We ran MACE-MPA-0+D3(BJ) (machine-learned potential) on a sheet of BiTe2 in C2/m (3 layers) and found that its cleaving energy is 0.6 J/m^2.
When a sheet of Hf2TaS4Se2 in C2/m (1 layer) is calculated with r2SCAN+D3(BJ), the cleaving energy is 0.4 J/m^2.
When a 2D sheet of SnGeTe2 in R3m, no. 160 (1L) is calculated with r2SCAN+rVV10, the cleaving energy is 0.4 J/m^2.
When a 2D sheet of InGeTe3 in R-3, no. 148 (1L) is calculated with HSE06+D3, the cleaving energy is 0.2 J/m^2.
We ran rVV10 on a 2D sheet of Bi2O2BrI in P4mm, no. 99 (1L) and found that its cleaving energy is 0.4 J/m^2.
When a sheet of CdI2-type CaI2 in P-3m1 (4 layers) is calculated with rVV10, the cleaving energy is 0.2 J/m^2.
We ran r2SCAN+D3(BJ) on a 2D sheet of AuInTe2 in Pccm, no. 49 (N = 4 layers) and found that its cleaving energy is 0.3 J/m^2.
We ran r2SCAN+D3(BJ) on a 2D sheet of LuHCl in R-3m, no. 166 (N = 2 layers) and found that its cleaving energy is 0.3 J/m^2.
When a sheet of V3CrSe8 in R-3m (2 layers) is calculated with r2SCAN+rVV10, the cleaving energy is 0.4 J/m^2.
When a 2D sheet of CdI2 in P-3m1, no. 164 (N = 4 layers) is calculated with MACE-MPA-0+D3(BJ) (machine-learned potential), the cleaving energy is 0.2 J/m^2.
When a 2D sheet of TiBr2 in C2/m, no. 12 (N = 4 layers) is calculated with rVV10, the cleaving energy is 0.3 J/m^2.
We ran r2SCAN+D3(BJ) on a 2D sheet of ScTe3 in Cmcm, no. 63 (1L) (remark: doubtful) and found that its cleaving energy is 0.4 J/m^2.